DFT results

| Compound | Symmetry | System | Functional | Remark | Result |
|---|---|---|---|---|---|
| AlCsTe<sub>2</sub> | I4/mcm, #140 | - | r²SCAN | - | cell volume per atom 38.0 Å³/atom |
| Rh3GeBi2 | Cmc21 | - | r²SCAN | - | bare Drude plasma energy 2.79 eV; unscreened plasma energy (minimum over polarisation directions) 2.47 eV; lowest-energy plasmon 18.04 eV; LSPR quality factor −ε′/ε″ (λ = 633 nm) 0.05; solar absorptance α<sub>s</sub> (opaque) 43 %; visible light transmittance of a 10 nm film 24 % |
| CaBiCr2O8 | I-4m2 | - | r²SCAN | - | cell volume per atom 13.8 Å³/atom |
| MnYOTe<sub>2</sub> | C2/m, #12 | - | PET-OMat-S (machine-learned potential) | without LO-TO splitting | highest Γ-point phonon frequency 428 1/cm |
| GeSiSe3 | P-31m | at 300 K | r²SCAN+rVV10 | - | median phonon group velocity (heat-carrying modes, κ<sub>max</sub> direction) 1.9 km/s; median relaxation time of heat-carrying phonons along the highest-κ direction 12 ps |
| P<sub>2</sub>Te<sub>2</sub>O<sub>9</sub> | Cc, #9 | Sn on the Te site (Sn<sub>Te</sub>), Wyckoff position 4a at (0.03, 0.47, 0.06), chemical potentials most favourable to the defect | r²SCAN with HSE06 band edges | further charges may be stable | formation energy at the VBM for charge state 0 1.35 eV; formation energy at the VBM for charge state -1 4.56 eV; formation energy at the VBM for charge state -2 7.83 eV |
| ZnTeF<sub>6</sub> | R-3, #148 | - | r²SCAN | - | G 20.3 GPa; modulus of elasticity 44.9 GPa; Poisson ratio 0.11; crystal density 4.44 g cm⁻³; B 15.2 GPa; universal anisotropy index (5G_V/G<sub>R</sub> + K<sub>V</sub>/K<sub>R</sub> − 6) 4.0 |
| Ba2Y2Li3Ag | I4mm | - | HSE | - | formation energy 0.04 eV/atom |
| CuScMg<sub>2</sub> | C2/m, #12 | - | r²SCAN | - | a-axis lattice constant 6.340 angstrom; unit-cell parameter b 6.340 angstrom; c-axis length 8.393 angstrom |
| AlGaAs<sub>2</sub>(001) with a Ni<sub>2</sub>Ge overlayer | - | - | r²SCAN | - | interfacial energy 1.28 J/m2 |
| NiFe<sub>2</sub> | Immm, #71 | - | r²SCAN | - | J<sub>s</sub> 2.19 T; spin polarization at the Fermi level -52 % |
| B2 rhodium aluminide | Pm-3m, #221 | - | HSE06 with spin–orbit coupling | - | intrinsic Seebeck coefficient at room temperature -3 μV K⁻¹; intrinsic Seebeck coefficient at 600 K -6 μV K⁻¹; intrinsic Seebeck coefficient at 900 K -9 μV K⁻¹ |
| Re<sub>2</sub>WV<sub>2</sub> | R-3m, #166 | - | HSE | - | DOS near E<sub>F</sub> (about ±0.2 eV) 0.367 states/eV per atom |
| MnRb<sub>3</sub>H<sub>5</sub> | I4/mcm, #140 | (110) slab, terminated by Rb over 2 H, from the bulk band edges | HSE | - | surface IP 3.91 eV |
| cubic LaS(100)/delafossite PtCoO<sub>2</sub>(01-12) stack | - | - | r²SCAN+rVV10 | - | ideal work of separation 2.17 J/m2; shortest nearest-neighbour distance across the interface 2.27 angstrom; work function difference (film minus the substrate) -3.04 eV |
| Cs3Pr2ErTe6 | C2/m | - | r²SCAN+rVV10 | - | d<sub>NN</sub>(Er–Te) 3.09 angstrom; d<sub>NN</sub>(Pr–Te) 3.20 angstrom; d<sub>NN</sub>(Cs–Te) 3.76 angstrom |